## Ca2Au3Al4Ge2 (Cmmm)
DFT-r2SCAN results
shear modulus: 37.4 GPa
Young's modulus: 98.0 GPa
Poisson ratio: 0.31
density: 6.93 g/cm³
hydrostatic bulk modulus: 84.4 GPa
universal anisotropy index: 0.20